First-principles data

formula & symmetry & case & functional & result \\
\hline
SrCo2Si & P6_3/mmc, no. 194 & - & DFT (r2SCAN) & ΔE_hull 32 meV atom⁻¹; cohesive energy 4.26 eV/atom; D(EF) 0.23 per eV per atom; band value of the electronic specific heat coefficient 2.12 mJ/(mol K²); density 4.99 g cm⁻³ \\
CdSnS & P2_1/m, no. 11 & - & r²SCAN+rVV10, harmonic, at constant volume & harmonic heat capacity CV at 298 K (r2SCAN) 72.3 J/(mol K) \\
Ni3Co3Ga2 & Pmmm, no. 47 & - & PBEsol+DMFT & coefficient of the T-linear term in the electronic heat capacity 92.72 mJ/(mol K²) \\
Ir2AgRu4 & Imm2, no. 44 & P = 6 GPa & PBEsol+DMFT & coefficient of the T-linear term in the electronic heat capacity 18.263 mJ/(mol K²) \\
V3Cu & Cmmm, no. 65 & - & PBEsol+DMFT & coefficient of the T-linear term in the electronic heat capacity 10.924 mJ/(mol K²) \\
La6YAl2 & C2/m, no. 12 & - & DFT (r2SCAN) & ΔE_hull 46 meV atom⁻¹; cohesive energy 4.06 eV/atom; D(EF) 0.86 per eV per atom; band value of the electronic specific heat coefficient 18.36 mJ/(mol K²); density 5.46 g cm⁻³ \\
SnNi2Se3 & P-3m1, no. 164 & - & PBEsol+DMFT & coefficient of the T-linear term in the electronic heat capacity 13.284 mJ/(mol K²) \\
TiW2CN2 & P3m1 & - & PBEsol+DMFT & coefficient of the T-linear term in the electronic heat capacity 6.144 mJ/(mol K²) \\